Formula; Symmetry; System; Functional; Remark; Result
orthorhombic Cs5Sb2I2; Cmce; -; r2SCAN+rVV10; -; "formation energy relative to the convex hull 28 meV atom⁻¹; cohesion energy 2.50 eV atom⁻¹; crystal density 4.20 g/cm³; E_form (SOC) -1.120 eV atom⁻¹"
Ti4Cu3Ga2; C2/m; -; r²SCAN; -; electronic density of states at the Fermi level N(E_F) 0.42 per eV per atom
orthorhombic ordered LiTa0.5Nb0.5FeSn; Pmn21; superlattice period 2 + 2; r²SCAN; -; theoretical energy band gap 0.96 eV
P-6m2 NbN(10-10) grown on Pmc21 AlInN2(010) [wurtzite (10-10)]; -; -; r2SCAN+rVV10; this method failed a lab check: work of separation; work of interfacial separation 1.63 J/m²
Sr5PdAu2; I4/mcm; -; r²SCAN; -; "CIE 1976 lightness 82; a* coordinate in CIELAB color space -2; CIELAB b* (+ yellow, − blue) 16; C* 16"
C22H14Cl2O; Pc; -; r2SCAN+rVV10; -; "⟨q_Bader⟩(C) 0.03 e; ⟨q_Bader⟩(H) 0.07 e; ⟨q_Bader⟩(O) -1.01 e; ⟨q_Bader⟩(Cl) -0.27 e"
monoclinic trirutile Ta2CrO6; -; -; r2SCAN+U; -; "conduction-band density-of-states effective mass 2.8 mₑ; CB effective density of states at 300 K 1.2e+20 cm^-3; energy separation to the next conduction band of the same spin 0.03 eV; effective mass of holes 2.1 mₑ; DOS effective mass m*_DOS (holes) 4.6 mₑ; 300 K effective density of valence-band states N_V 2.5e+20 cm^-3"
orthorhombic SnIn2Ir2RhY3; Amm2; -; r²SCAN; -; "n(In 5s) per atom summed over filled states 1.1; occupied In 5s band center relative to the Fermi level -6.03 eV; n(In 5p) per atom summed over filled states 2.1; occupied In 5p band center relative to the Fermi level -2.74 eV; n(Sn 5s) per atom summed over filled states 1.3; occupied Sn 5s band center relative to the Fermi level -8.05 eV"